Calculations on Ca$_{2}$NbN$_{3}$ in Cmce, no. 64 with DFT (r2SCAN) yield an electrons per atom (filled shells, Nb 4d) of 3.1, a band centre from the valence band top (filled shells, Nb 4d) of -3.09 eV, an electrons per atom (filled shells, N 2p) of 4.4 and a band centre from the valence band top (filled shells, N 2p) of -1.97 eV.
With DFT (r2SCAN), we obtain for AgCrSnSe$_{2}$S$_{2}$ in Imm2, no. 44 a bulk modulus of 70 GPa.
With r²SCAN shifted to the HSE06 gap, we obtain for MgHgF$_{6}$ in R$\bar{3}$, no. 148 a refractive index at 589 nm (across c) of 2.13 and a refractive index at 589 nm (along c) of 2.19.
With DFT (r2SCAN), we obtain for Ni3Ir in Pmmn a states at the Fermi level per eV per atom of its element (Ni 3d) of 1.10 and a states at the Fermi level per eV per atom of its element (Ir 5d) of 0.69.
With hybrid DFT (HSE06), we obtain for langasite-type Sr$_{3}$Ga$_{3}$TaSi$_{2}$O$_{14}$ a static dielectric constant of 13.4. In the lab, Sr3Ga3TaSi2O14 (P321) shows a static permittivity of 17.9 (Ca3Ga2Ge4O14 type, single crystal, along c).
With r²SCAN+rVV10, we obtain for CoBi$_{2}$ in C2/m, no. 12 an electrons per atom (filled shells, Co 3d) of 7.9, a band centre from the Fermi level (filled shells, Co 3d) of -2.19 eV, an electrons per atom (filled shells, Bi 6s) of 1.9, a band centre from the Fermi level (filled shells, Bi 6s) of -10.93 eV, an electrons per atom (filled shells, Bi 6p) of 3.2 and a band centre from the Fermi level (filled shells, Bi 6p) of -3.09 eV.
Calculations on TiMnRuSi in F$\bar{4}$3m, no. 216 with DFT (r2SCAN) yield a mean Bader basin volume (Ti) of 8.8 Å³, a mean Bader basin volume (Mn) of 11.8 Å³, a mean Bader basin volume (Ru) of 17.3 Å³ and a mean Bader basin volume (Si) of 13.0 Å³.
Calculations on Sr$_{2}$Ag$_{2}$NiO$_{2}$Se$_{2}$ in I4/mmm, no. 139 with DFT (r2SCAN) yield a magnetic moment of 0.00 μB per atom.
Calculations on phosphorus incorporated on the silicon sublattice complexed with nitrogen incorporated on the oxygen sublattice (PSi–NO) in zircon (ZrSiO$_{4}$) with DFT (r2SCAN) (remark: N_O–P_Si(+5) may not be converged; the host may rearrange around N_O–P_Si(+5); the host may rearrange around N_O(+4)) yield a binding energy (positive if they attract) (N_O(+4) + P_Si(+1) → N_O–P_Si(+5)) of -1.76 eV.
With r²SCAN shifted to the HSE06 gap, we obtain for AcInO$_{2}$Se in P2$_{1}$/m, no. 11 a refractive index at 589 nm (at 20° from c) of 2.11, a refractive index at 589 nm (along b) of 2.12 and a refractive index at 589 nm (at 23° from a) of 2.31.
With DFT (r2SCAN), we obtain for Ca$_{2}$BiVO$_{6}$ in Cmc2$_{1}$, no. 36 an elastic constant (C44) of 34.9 GPa, an elastic constant (C55) of 33.5 GPa and an elastic constant (C66) of 13.5 GPa.
Calculations on Mn$_{3}$Fe$_{13}$ in Amm2, no. 38 with DFT (r2SCAN) yield an electrons per atom (filled shells, Mn 3d) of 5.7, a band centre from the Fermi level (filled shells, Mn 3d) of -2.76 eV, an electrons per atom (filled shells, Fe 3d) of 6.8 and a band centre from the Fermi level (filled shells, Fe 3d) of -2.37 eV.